Simulation summary

formula; symmetry; functional; conventional cell volume (8 atoms) [Å³]; volume per atom [Å³]
MgCd3S4; P3m1, trigonal; GGA-PBEsol; 193.9; 24.24